| Crystal | Theory | Remark | ion-clamped dielectric constant of the film perpendicular to its plane |
|---|---|---|---|
| P4/nmm LaOBr(001) deposited on Fm-3m Ir(100) | r2SCAN+rVV10 | this method missed its lab check | 4.27 |